Crystal & Space group & Theory & Result \\
\hline
Pd$_5$Ca$_6$ & No. 12 & r²SCAN & unit cell volume 558.6 Å³; number of atoms in the cell 22 \\
W$_3$Fe$_5$ & No. 155 & GGA-PBEsol & unit cell volume (hexagonal axes) 298.7 Å³; number of atoms in the cell 24 \\
B2 CsCl & - & PBE+D3 & unit cell volume (Z = 1) 73.83 Å³ \\
CaBr$_2$ & No. 15 & r²SCAN & unit cell volume (24 atoms) 850.8 Å³ \\
HgAg$_2$SiO$_4$ & No. 121 & BLYP & unit cell volume 251.7 Å³; number of atoms in the cell 16 \\
Pd3Te2 & Cmcm & GGA-PBEsol & unit cell volume 383.7 Å³; number of atoms in the cell 20 \\
hcp Ti & - & MACE-MPA-0 (machine-learned potential) & unit cell volume 34.56 Å³; number of atoms in the cell 2 \\
VMg$_2$O$_3$ & No. 71 & r²SCAN+U & unit cell volume 114.8 Å³; number of atoms in the cell 12 \\
Pd$_2$Re$_2$TaTi$_3$ & No. 129 & GGA-PBE & unit cell volume (Z = 2) 253.6 Å³; volume per atom 15.85 Å³ \\
NaY2SbO6 & R3 & r²SCAN & unit cell volume (hexagonal axes) 407.7 Å³; number of atoms in the cell 30; volume per atom 13.59 Å³ \\
CsDyO2 & P63/mmc & r²SCAN & unit cell volume (8 atoms) 147.3 Å³ \\
quartz (SiO$_2$) & No. 154 & MACE-MPA-0+D3(BJ) (machine-learned potential) & unit cell volume 113.9 Å³; number of atoms in the cell 9 \\
AuNaSe & No. 194 & GGA-PBEsol & unit cell volume (Z = 2) 135.7 Å³ \\
Co$_3$LuB$_2$ & No. 191 & HSE06+D3 & unit cell volume 62.76 Å³; number of atoms in the cell 6 \\
CdCa$_2$O$_3$ & No. 164 & PET-OMAD-S (machine-learned potential) & unit cell volume 79.71 Å³; number of atoms in the cell 6; volume per atom 13.29 Å³ \\
NbThGe & No. 129 & r²SCAN & unit cell volume 136.8 Å³; number of formula units Z 2 \\
In$_2$Y$_2$Ge$_2$N & No. 139 & r²SCAN & unit cell volume 300.5 Å³; number of atoms in the cell 14 \\
C16H12N8Se2 & P-1 & HSE06+D3 & unit cell volume (Z = 1) 411.9 Å³; volume per atom 10.84 Å³ \\
In$_4$ZnCdLi$_4$Se$_4$S$_6$ & No. 11 & r²SCAN+rVV10 & unit cell volume 948.8 Å³; number of formula units Z 2; volume per atom 23.72 Å³ \\
SnVRh$_2$ & No. 139 & BEEF-vdW & unit cell volume 125.0 Å³; number of atoms in the cell 8; volume per atom 15.62 Å³ \\
D019 GaTi$_3$ & - & r²SCAN & unit cell volume 129.3 Å³; number of formula units Z 2 \\
AlV$_2$N & No. 194 & r²SCAN & unit cell volume 93.36 Å³; number of atoms in the cell 8 \\
blue gold (In$_2$Au) & - & DFT-LDA & unit cell volume 272.2 Å³; number of atoms in the cell 12 \\
Ga3AlN4 & P3m1 & GGA-PBE & unit cell volume (8 atoms) 94.36 Å³; volume per atom 11.79 Å³ \\